DFT results

[r2SCAN] VFe6Ge in R-3m, no. 166: total magnetic moment = 13.34 μB per formula unit